Computed values

[PBEsol+DMFT] Co4Mn3 (R-3m): Sommerfeld constant = 49.476 mJ/(mol K²)
[PBEsol+DMFT] Ni2Se3 (R-3m): Sommerfeld constant = 8.355 mJ/(mol K²)
[PBEsol+DMFT] Ti3Zn2O, (001) surface slab, around 8 Å in thickness, indices relative to the ordered structure's axes: Sommerfeld constant = 17.676 mJ/(mol K²)
[PBEsol+DMFT] Zr2VGaN (Cmc2_1): Sommerfeld constant = 9.680 mJ/(mol K²)
[PBEsol+DMFT] InCo5S8 (C2/m): Sommerfeld constant = 22.69 mJ/(mol K²)
[PBEsol+DMFT] Fe3Ir(100) (Pmmn), film 6.0 angstroms in thickness: Sommerfeld constant = 42.92 mJ/(mol K²)
[PBEsol+DMFT] YCo4Ga (F-43m), uniaxial strain ∥ [001]: -3%: Sommerfeld constant = 85.02 mJ/(mol K²)
[PBEsol+DMFT] NiB4 (R-3m), -2% (0001) biaxial strain: Sommerfeld constant = 1.760 mJ/(mol K²)
[PBEsol+DMFT] NbCd3 (Pm-3m): Sommerfeld constant = 4.836 mJ/(mol K²)
[PBEsol+DMFT] FeCo4In5 (P4/mmm): Sommerfeld constant = 61.00 mJ/(mol K²)
[PBEsol+DMFT] TiVN2 (P-3m1), 3/3 superlattice: Sommerfeld constant = 12.372 mJ/(mol K²)
[PBEsol+DMFT] Gd2Co5IrPt4 (Immm): Sommerfeld constant = 155.4 mJ/(mol K²)
[PBEsol+DMFT] Pt6Ni5Si (Cmmm): Sommerfeld constant = 85.15 mJ/(mol K²)
[PBEsol+DMFT] Ir5CoAl4, (110) surface slab, about 8 Å thick, with rhodium in place of the outermost cobalt: Sommerfeld constant = 28.27 mJ/(mol K²)
[PBEsol+DMFT] VFe2Pt2 (C2/m): Sommerfeld constant = 51.25 mJ/(mol K²)
[PBEsol+DMFT] MgLaNi2Al2 (P-3m1): Sommerfeld constant = 10.578 mJ/(mol K²)